CuHfZr (C2/m) | SevenNet-l3i5 (machine-learned potential) (remark: doubtful: it relaxed to a cell whose proportions differ from the given one's by over 8%) | cell volume V 231.1 Å³ | number of formula units Z 4 | volume per atom 19.26 Å³
MoCuAl2 (P4/mmm) | TM | unit cell volume 55.21 Å³ | number of atoms in the cell 4
LaNbO4 (P2/c) | PBEsol | cell volume V (12 atoms) 161.8 Å³
AuLi2PSe4 (I-42m) | HSE06 | unit cell volume (Z = 2) 367.4 Å³ | volume per atom 22.96 Å³
CsAu2F7 (Ccce) | r2SCAN | conventional cell volume (40 atoms) 710.0 Å³
MoAl5 (R-3c) | MACE-MPA-0 (machine-learned potential) | volume of the unit cell (hexagonal axes) 545.5 Å³ | number of formula units Z 6 | volume per atom 15.15 Å³
SrCeN2 (R-3m) | MACE-MPA-0+D3(BJ) (machine-learned potential) | cell volume (hexagonal axes) 204.1 Å³ | number of formula units Z 3
SrTaNO2 (Pmc2_1) | PBEsol | unit cell volume (10 atoms) 131.2 Å³
YNi2B2C (I4/mmm) | r2SCAN | volume of the conventional unit cell 128.9 Å³ | number of formula units Z 2
InGaSbAs (R3m) | r2SCAN | unit cell volume (hexagonal axes) 347.1 Å³ | number of formula units Z 3
CuZn (R-3m) | LDA | unit cell volume (hexagonal axes) 72.38 Å³ | number of atoms in the cell 6 | volume per atom 12.06 Å³
Ba2OsAs2 (I4/mmm) | PBEsol | unit cell volume 304.3 Å³ | number of atoms in the cell 10
Mg6SiSnGe (Imm2) | PBE | unit cell volume (Z = 2) 417.4 Å³
Fe14Si4Te5 (Cmmm) | r2SCAN | unit cell volume (46 atoms) 725.4 Å³ | volume per atom 15.77 Å³
Cu3FeSe2S2 (Cmm2) | HSE06 | cell volume (16 atoms) 332.7 Å³
SnTiO4 (Cmmm) | SevenNet-l3i5+D3(BJ) (machine-learned potential) | cell volume (Z = 2) 137.7 Å³